| Formula | Theory | Remark | Schottky barrier Φn [eV] | Schottky barrier Φp [eV] |
|---|---|---|---|---|
| I4/mmm In(110) on P21/m HfS3(001) | r2SCAN+rVV10 with HSE06 band edges | this method failed a lab check: a barrier's change between two metals on one substrate | 0.431 | 1.51 |
| single-layer ZrSe3 contacted by Mg(0001) | r2SCAN+rVV10 with HSE06 band edges | the sheet didn't stay whole; this method failed a lab check: a barrier's change between two contacts, against spectra | 0.148 | 1.076 |